DFT results

Be5Cl4F6 (P-4) was studied in DFT-r2SCAN, where its conventional cell volume (Z = 1) equals 303.6 Å³.
tetragonal STe2Zn3 (#119) was studied in Stillinger-Weber (force field), where its conventional cell volume equals 305.8 Å³ and its number of formula units Z equals 2.
Sc2RhIr (P4/mmm) was studied in DFT-r2SCAN, where its conventional cell volume equals 66.20 Å³ and its number of atoms in the cell equals 4.
Within PET-MAD-S 1.6 (machine-learned potential), B1 BaSe is found to have a conventional cell volume (8 atoms) of 292.3 Å³ and a volume per atom of 36.53 Å³.
2H-AgCoO2 was studied in MACE-MPA-0 (machine-learned potential), where its conventional cell volume equals 92.08 Å³ and its number of atoms in the cell equals 8.
monoclinic As4Au4Co4LaY (#6) was studied in DFT-PBEsol, where its conventional cell volume equals 234.3 Å³ and its number of formula units Z equals 1.
MoN2 (P-6m2) was studied in DFT-PBEsol, where its conventional cell volume equals 27.97 Å³ and its number of formula units Z equals 1.
Within DFT-PBEsol, tetragonal gadolinium rhodium silicide GdRh2Si2 (#139) is found to have a conventional cell volume (Z = 2) of 161.3 Å³ and a volume per atom of 16.13 Å³.
Within DFT-HSE06, alpha-Al is found to have a conventional cell volume (4 atoms) of 64.96 Å³.
rock-salt HfC (Fm-3m) was studied in optB88-vdW, where its conventional cell volume (Z = 4) equals 100.5 Å³.
Within DFT-r2SCAN, zinc-blende HgTe is found to have a conventional cell volume (Z = 4) of 284.2 Å³ and a volume per atom of 35.53 Å³.
monoclinic Cu6Ga4LaO24Rh4Y (#10) was studied in DFT-r2SCAN, where its conventional cell volume equals 400.0 Å³, its number of atoms in the cell equals 40 and its volume per atom equals 10.00 Å³.
cubic Mg2PtCu intermetallic (#225) was studied in SCAN+rVV10, where its conventional cell volume equals 236.3 Å³ and its number of atoms in the cell equals 16.
Within DFT-r2SCAN, TlCuF6 (R-3) is found to have a conventional cell volume (hexagonal axes) of 309.4 Å³, a number of atoms in the cell of 24 and a volume per atom of 12.89 Å³.
Lu2C (P-3m1) was studied in PET-OMat-S (machine-learned potential), where its conventional cell volume equals 63.06 Å³, its number of atoms in the cell equals 3 and its volume per atom equals 21.02 Å³.
ε-Cu3Sn (#59) was studied in SevenNet-l3i5 (machine-learned potential), where its conventional cell volume equals 115.3 Å³ and its number of formula units Z equals 2.